DFT results

## Y<sub>3</sub>Pd<sub>3</sub>Ga (C2/m)
r2SCAN results
energy above the convex hull: 46 meV per atom
cohesive energy of the solid: 4.81 eV/atom
Fermi-level density of states: 0.66 per eV per atom
unrenormalised electronic heat capacity coefficient: 10.85 mJ/(mol K²)
D<sub>calc</sub>: 7.27 g/cm^3

## TiCoNiIn (F-43m)
r2SCAN results
energy above the convex hull: 10 meV per atom
cohesive energy of the solid: 4.45 eV/atom
Fermi-level density of states: 0.26 per eV per atom
unrenormalised electronic heat capacity coefficient: 2.48 mJ/(mol K²)
D<sub>calc</sub>: 8.24 g/cm^3

## Ca<sub>5</sub>AgGa<sub>4</sub> (P4/mmm)
r2SCAN results
energy above the convex hull: 49 meV per atom
cohesive energy of the solid: 2.90 eV/atom
Fermi-level density of states: 0.45 per eV per atom
unrenormalised electronic heat capacity coefficient: 10.6 mJ/(mol K²)
D<sub>calc</sub>: 3.99 g/cm^3

## Ta3V3Rh2 (R32)
r2SCAN results
energy above the convex hull: 26 meV per atom
cohesive energy of the solid: 6.44 eV/atom
Fermi-level density of states: 0.47 per eV per atom
unrenormalised electronic heat capacity coefficient: 8.96 mJ/(mol K²)
D<sub>calc</sub>: 12.3 g/cm^3
E<sub>form</sub> (SOC): -0.346 eV/atom